First-principles data

* FeSbTe (space group Pmn21): r2SCAN meta-GGA nearest neighbours (Fe–Sb) 2.56 Å, nearest neighbours (Fe–Te) 2.56 Å
* Ti-Pt-Sn compound Ti8PtSn2 (space group C2/m): r2SCAN meta-GGA nearest neighbours (Ti–Pt) 2.53 Å, nearest neighbours (Ti–Ti) 2.68 Å, nearest neighbours (Ti–Sn) 2.85 Å
* Zn5MnO4(BO3)2 (space group Pmc21): r²SCAN+U nearest neighbours (B–O) 1.35 Å, nearest neighbours (Zn–O) 1.87 Å, nearest neighbours (Mn–O) 1.95 Å
* thallium iron hafnium sulfide (TlFeHfS3) (space group Cmcm): r2SCAN meta-GGA nearest neighbours (Fe–S) 2.29 Å, nearest neighbours (Hf–S) 2.58 Å, nearest neighbours (Tl–S) 3.20 Å
* tungsten ruthenium aluminum boride (W2Ru5AlB2) (space group P4/mbm): r2SCAN meta-GGA nearest neighbours (Ru–B) 2.13 Å, nearest neighbours (Ru–Al) 2.54 Å, nearest neighbours (W–B) 2.56 Å
* CsAg2NbBr8 (space group P-1): r²SCAN+rVV10 nearest neighbours (Nb–Br) 2.50 Å, nearest neighbours (Ag–Br) 2.62 Å, nearest neighbours (Cs–Br) 3.65 Å
* thallium beryllium chromium telluride (TlBeCrTe3) (space group P21/m): r²SCAN+rVV10 nearest neighbours (Be–Te) 2.42 Å, nearest neighbours (Cr–Te) 2.71 Å, nearest neighbours (Tl–Te) 3.35 Å
* Ir-Zn-Ga compound Ir3Zn2Ga2 (space group R-3m): r2SCAN meta-GGA nearest neighbours (Ir–Ga) 2.49 Å, nearest neighbours (Ir–Zn) 2.52 Å
* HfTa2Mo3 (space group P4/mmm): r2SCAN meta-GGA nearest neighbours (Ta–Mo) 2.77 Å, nearest neighbours (Hf–Mo) 2.87 Å
* TiAu4Zn (space group C2/m): r2SCAN meta-GGA nearest neighbours (Au–Zn) 2.70 Å, nearest neighbours (Ti–Au) 2.78 Å
* Sr6P2NCl3 (space group C2/m): r²SCAN+rVV10 nearest neighbours (Sr–N) 2.66 Å, nearest neighbours (Sr–P) 2.95 Å, nearest neighbours (Sr–Cl) 3.09 Å
* HfPN3 (space group C2/c): r2SCAN meta-GGA nearest neighbours (P–N) 1.59 Å, nearest neighbours (Hf–N) 2.04 Å
* Fr2SnS4 (space group C2/m): r²SCAN+rVV10 nearest neighbours (S–S) 2.08 Å, nearest neighbours (Sn–S) 2.32 Å, nearest neighbours (Fr–S) 3.52 Å
* barium manganese zirconium oxide (Ba3Mn2ZrO9) (space group P63/mmc): r²SCAN+U nearest neighbours (Mn–O) 1.91 Å, nearest neighbours (Zr–O) 2.09 Å, nearest neighbours (Ba–O) 2.87 Å
* NiPt5As (space group P4/mmm): r2SCAN meta-GGA nearest neighbours (Pt–As) 2.54 Å, nearest neighbours (Ni–Pt) 2.74 Å
* Sc3CuSi3 (space group C2/m): r2SCAN meta-GGA nearest neighbours (Cu–Si) 2.34 Å, nearest neighbours (Si–Si) 2.42 Å, nearest neighbours (Sc–Si) 2.73 Å